Simulation summary

Crystal & Space group & System & Functional & Remark & Result \\
\hline
Cu2AuAsSe4 & I-42m, no. 121 & - & HSE06 hybrid DFT & doubtful: the cell and its end members may not have kept one structure & energy of mixing from Cu3AsSe4 and Au3AsSe4 in the I-42m structure -9.584 meV/atom \\
Sc6In2CN & Fm-3m, no. 225 & - & r2SCAN meta-GGA & - & bulk modulus 109 GPa \\
Cs4AuH3 (cesium gold hydride) & Pmmm, no. 47 & - & r²SCAN+rVV10 shifted to the HSE06 gap & - & calculated onset above band gap 0.29 eV; onset of direct absorption at 10 per μm 3.37 eV; direct absorption at 589 nm 0.00 per μm; efficiency of an ideal solar cell 0.5 μm thick by direct absorption 9.2 % \\
BaZrAsPO8 & Cm & -2.4% biaxial strain in the (001) plane, other dimensions held & EV93 & - & mean electronic relative permittivity 3.121; long-wavelength refractive index (mean over directions) 1.767 \\